| crystal | symmetry | theory | remark | total spin moment [μB per formula unit] |
|---|---|---|---|---|
| CrFe3Si4 | Im-3m, #229 | r²SCAN | - | 1.35 |
| Ag4Pd4Au2Po4Te7 | C2/m, #12 | r²SCAN | - | 0.00 |
| CuIrO4 | Cmmm, #65 | r²SCAN | - | 0.00 |
| Fe3Pt4Ag | P4/mmm, #123 | r²SCAN | - | 11.03 |
| Ca2Mn5Al3 | I4/mmm, #139 | r²SCAN | the magnetic order is undecided | 11.72 |
| Fr2MnCdBrCl5 | Cm, #8 | SCAN+rVV10 | another spin order may be lower | 5.0 |
| SrPdIn | Pnma | PBEsol | - | 0.00 |
| K2GeTe4 | P21/c, #14 | HSE06 | - | 0.00 |
| Co2GeSi | P4/mmm | WC | another spin order may be lower | 0.78 |
| Mn2Rh3AgIn2 | Pmmn | r²SCAN | - | 9.08 |
| BaPbO2 | Fdd2, #43 | r²SCAN | - | 0.00 |
| ZrTi2W2AlC4 | P63/mmc, #194 | r²SCAN | - | 0.00 |